Computed values

Compound	Space group	Method	Result
potassium metathioborate (KBS<sub>2</sub>)	I-42d	HSEsol	unit cell volume 290.9 Å³; number of atoms in the cell 16
HfSe	P-6m2	HSE12	conventional cell volume 37.66 Å³; number of atoms in the cell 2
Ba<sub>4</sub>PtNi	C2/m	BEEF-vdW	unit cell volume 548.6 Å³; number of formula units Z 2
MgZn<sub>5</sub>STe<sub>4</sub>Se	Pm	DFT-r2SCAN	conventional cell volume (Z = 1) 319.5 Å³